Computed values

Cs2 Hg3 Sn2 (space group #199) by PBE -> net moment 0.00 μB/formula unit
Pb2Ge3O8 (space group C2/m) by PBE -> magnetic moment per formula unit 0.00 μB
NaTlCr4O8 (space group Pmmn) by r2SCAN -> total magnetic moment per formula unit 0.00 μB
MnOsSi2 (space group P21) by r2SCAN (remark: another spin order may be lower) -> total magnetic moment 3.00 μB per formula unit
O6 Ru1 Sn1 Sr2 (space group #87) by LDA (remark: another spin order may be lower) -> net moment 2.0 μB/formula unit
Zr2TiCrN4 (space group P2/m) by HSEsol -> total magnetic moment per formula unit 0.00 μB
Nd1 Ni2 Sr1 (space group #160) by r2SCAN (remark: 4f moments left out; the magnetic order is undecided) -> total spin moment per formula unit 0.02 μB
Ag2 Ge1 Mg1 Te4 (space group #7) by r2SCAN+rVV10 -> total magnetic moment 0.00 μB per formula unit